Calculated properties

Hg4As3P5 in P1; HSE06; theoretical VBM–CBM gap: 1.5 eV
C18H10Cl2N2O in P-1; HSE06; theoretical VBM–CBM gap: 3.9 eV
Sc2InN3 in Pmmm; RS-DDH; theoretical VBM–CBM gap: 1.6 eV
AgBeCl4Cs in P2_1/m; HSE06; theoretical VBM–CBM gap: 5.0 eV
Au9Co7O16 in C2/m, non-spin-polarized; r2SCAN+U; theoretical VBM–CBM gap: 0.2 eV
MoS5Se3W3 in P3m1, +1.6% [11-20] uniaxial strain; LDA; theoretical VBM–CBM gap: 0.6 eV
ZnAs2 in P-3m1, on the lattice of HgAs2; HSE06; theoretical VBM–CBM gap: 0.0 eV [measured: unstrained ZnAs2 (P21/c): band gap 0.92 eV]
AuInZr in F-43m; SCAN; theoretical VBM–CBM gap: 0.7 eV
AgLaSe2 in Pm; r2SCAN+rVV10; theoretical VBM–CBM gap: 0.3 eV
AlLa3Mg, film with its surfaces parallel to the (001) planes, ~11 Å thick ({110} of the parent tetragonal lattice); HSE06; theoretical VBM–CBM gap: 0.0 eV
CeNa3Sb2Te6 in C2/m; HSE06; theoretical VBM–CBM gap: 1.9 eV
BiOS2Sb in P4/nmm, (001) biaxial strain, ε = -3%; TASK; theoretical VBM–CBM gap: 0.3 eV
RbLiNd2Se4 in Cmcm; HSE06 (remark: 4f levels left out); theoretical VBM–CBM gap: 2.2 eV
Ba3Lu2S6 in I4/mmm; HSE06; theoretical VBM–CBM gap: 2.4 eV
F6HfMn in Fm-3m, noncollinear tetrahedral spin configuration; HSE06; theoretical VBM–CBM gap: 6.1 eV
calcium peroxide (CaO2) in I4_1/amd; HSE12 (remark: doubtful); theoretical VBM–CBM gap: 1.4 eV
AlGaN2 in Pmc2_1; G0W0 with spin-orbit coupling; theoretical VBM–CBM gap: 4.9 eV
Ag2CoF6Pd in P-1; EV93; theoretical VBM–CBM gap: 0.2 eV
Cl8Cu2MoTl in P-1; HSE06; theoretical VBM–CBM gap: 0.8 eV
BeZnHg3Te5 in Pm, -3% biaxial strain in the (001) plane; GW (G0W0 from r2SCAN); theoretical VBM–CBM gap: 0.7 eV
YSc5P6 in C2/m; r2SCAN; theoretical VBM–CBM gap: 0.0 eV
O32TiZr15 in P1; G0W0 with spin-orbit coupling; theoretical VBM–CBM gap: 5.0 eV
Cu2GaSSe2 in Cc; HSE06; theoretical VBM–CBM gap: 0.0 eV
mercury(II) fluoride (HgF2) in Pnma, uniaxial [100] strain of +3%, laterally clamped; HSE06; theoretical VBM–CBM gap: 2.7 eV